Formula  Space group  System  Method  50% quantile of the κ_L-weighted phonon frequency distribution for a 100 nm grain size [cm^-1]  90% quantile of the κ_L-weighted phonon frequency distribution for a 100 nm grain size [cm^-1]
PSe  C2/m, #12  300 K  r²SCAN+rVV10  78  150
Ba4Mn3ScO12  R-3m, #166  600 K  r²SCAN+U  62  243
YAgTe2O8  I-4, #82  600 K  DFT (r2SCAN)  54  248
CaY2O4  Pnma  at 300 K  DFT (r2SCAN)  99  263
Mg3PdO2(BO3)2  C2/m  at 600 K  DFT (r2SCAN)  147  306
LaInPO  R-3m, #166  300 K  DFT (r2SCAN)  72  127
MgNiGe2O6  C2/c, #15  300 K  r²SCAN+U  84  226
Sc2CF2  P-3m1, #164  600 K  r²SCAN+rVV10  140  365
LiSr4Si4N8F  P4nc, #104  300 K  DFT (r2SCAN)  82  413
ordered CuGaSe0.5S1.5  C2, #5  600 K  DFT (r2SCAN)  47  93
Sr2MgBi2  Cmc21  at 600 K  r²SCAN+rVV10  33  74
ZnAl2TeSe3  P1, #1  600 K  r²SCAN+rVV10  48  93